formula & space group & system & theory & E_vac − E_F [eV] \\
\hline
orthorhombic Sr-In compound Sr₃In₁₁ & Immm & (011) surface plane, terminated by half a plane of In over In and Sr & DFT (r2SCAN) & 3.8 \\
tetragonal Si₄CGe₃ & I4̄2m & (100) surface plane, 5.2 Å film & hybrid DFT (HSE06) & 4.6 \\
tetragonal Ba-Pt-Ga compound BaPtGa₃ & I4mm & (101) surface plane, terminated by half a plane of Ba over Ga and Ga & DFT (r2SCAN) & 2.4 \\
Zr2Pd2Au & Cmcm & (001) surface, 7.3 Å film & hybrid DFT (HSE06) & 3.9 \\